gray arsenic (0001) surface [R-3m] by r²SCAN+rVV10 → work function 4.45 eV [expt.: As (R-3m): work function 3.75 eV (photoelectric)]
CaO2 [C2/c] by r²SCAN+D3(BJ)-ATM → static dielectric constant 8.8
HoBi2O4Cl [P4/mmm], negative charge carriers (e⁻) by r²SCAN+SOC → Seebeck coefficient at 300 K (doping 1e+18 per cm³) -347 μV/K, Seebeck coefficient at 300 K (doping 1e+19 per cm³) -163 μV/K, Seebeck coefficient at 300 K (doping 1e+20 per cm³) -47 μV/K
Cs2Te3 [Cmc21], self-trapped electron polaron by r²SCAN+rVV10 (remark: no self-trapped carrier was found) → trapping energy 0.00 eV
Ba2NCl [R-3m], negative charge carriers (e⁻) by r²SCAN+SOC (remark: The undoped crystal's own electrons and holes change the coefficient by 10 μV/K or more up to 10¹⁸ per cm³ at 900 K, and the second set's often at heavier doping and lower temperature too. Those values hang on the gap, and on giving electrons and holes the same relaxation time. r2SCAN usually makes a gap too narrow. HSE06 gives these bands a gap of 1.88 eV) → Seebeck coefficient at 900 K (doping 1e+18 per cm³) -650 μV/K, Seebeck coefficient at 900 K (doping 1e+19 per cm³) -476 μV/K, Seebeck coefficient at 900 K (doping 1e+20 per cm³) -281 μV/K, Seebeck coefficient at 900 K (doping 1e+21 per cm³) -111 μV/K
RbCdInBi2 [Cmme] by r2SCAN meta-GGA → density 6.78 g/cm³, energy above competing phases -7 meV/atom, cohesive energy 2.06 eV/atom, states at Fermi level 0.27 per eV per atom
Ba3SrPa2O9 [C2] by r2SCAN meta-GGA → elastic constant (C11) 145 GPa, elastic constant (C12) 71.4 GPa, elastic constant (C13) 75.6 GPa, elastic constant (C22) 181 GPa, elastic constant (C23) 73.3 GPa, elastic constant (C33) 159 GPa
zinc aluminate (ZnAl2O4) [Cmcm] by HISS → lowest optical phonon at the zone centre (negative if imaginary) 68.42 cm⁻¹
NiAuGa4 [P4/mmm] by r2SCAN meta-GGA → shear modulus 37 GPa, Young's modulus 99 GPa
Y3RuAg [C2/m] by r2SCAN meta-GGA → elastic constant (C11) 144 GPa, elastic constant (C12) 39.9 GPa, elastic constant (C13) 38.2 GPa, elastic constant (C22) 114 GPa, elastic constant (C23) 45.4 GPa, elastic constant (C33) 95.3 GPa
monoclinic zirconium dioxide [P21/c], La_Zr–Y_Zr pair by PBE0 (remark: the host may rearrange around La_Zr–Y_Zr(+2); the host may rearrange around La_Zr(+1); the host may rearrange around Y_Zr(+1)) → binding energy (positive if they attract) (La_Zr(+1) + Y_Zr(+1) → La_Zr–Y_Zr(+2)) 1.00 eV
Co3NiGe8 [C2] by PBEsol+DMFT → largest lasting moment of a d shell in the paramagnet 0.085 μB, largest instantaneous moment of a d shell 1.352 μB
Li3AgH4Se2S2 [P2], 2:2 superlattice by r2SCAN meta-GGA (remark: doubtful) → hole mass (harmonic mean over directions) 1.543 m_e
Ag3PdF6 [Fmmm] by r2SCAN meta-GGA → energy above hull 66 meV/atom, cohesive energy 3.06 eV/atom, density 5.90 g/cm³
diamond cubic silicon [Fd-3m], Pd_Si, growth conditions most conducive to defect formation by r²SCAN with HSE06 band edges (remark: further charges may be stable) → formation energy with Fermi level in mid gap 2.01 eV
BaNi2Ga2 [P21/c] by r2SCAN meta-GGA → mean Bader charge (Ba) 1.25 e, mean Bader charge (Ni) -0.51 e, mean Bader charge (Ga) -0.12 e
monoclinic Ba2BiTaO6, (100) in-plane biaxial strain of +1% by r2SCAN meta-GGA (remark: without LO-TO splitting) → highest zone-center phonon 762 cm-1
K2HgPt(CN)6·2H2O [P21/c] by r²SCAN+rVV10 → energy above hull 251 meV/atom, cohesive energy 4.78 eV/atom, density 3.26 g/cm³, formation energy with spin-orbit coupling -0.290 eV/atom
SmRhBi [Pnma] by r2SCAN meta-GGA → bulk modulus 103 GPa
La6Si2AsI3 [C2/m] by r²SCAN+rVV10 → reflectance (450 nm) 32 %, reflectance (550 nm) 26 %, reflectance (633 nm) 24 %, reflectance (650 nm) 24 %
K2AgSb3O9 [Pn-3], Cr_Sb by r²SCAN with HSE06 band edges → transition level above valence band (+1/0) 0.85 eV, transition level below conduction band (+1/0) 2.07 eV, transition level above valence band (0/-1) 1.61 eV, transition level below conduction band (0/-1) 1.30 eV, transition level above valence band (-1/-2) 2.64 eV, transition level below conduction band (-1/-2) 0.28 eV
TlY(SO4)2 [C2/m] by r²SCAN+SOC → r2SCAN gap with the coupling 5.45 eV
P63/mmc Zr(10-11) on Pnma CaZrO3(001) by r²SCAN+rVV10 (remark: this method failed a lab check: work of separation) → work of separation 2.10 J/m²
ordered Sr0.5Ca0.5UO4 [R-3m] by r2SCAN meta-GGA → mean Bader charge (Sr) 1.64 e, mean Bader charge (Ca) 1.63 e, mean Bader charge (U) 2.99 e, mean Bader charge (O) -1.16 e